Calculated properties

| formula | space group | method | conduction-band effective mass [m_0] |
|---|---|---|---|
| AgSbBr4 | C2/c | r2SCAN+rVV10 | 1.70 |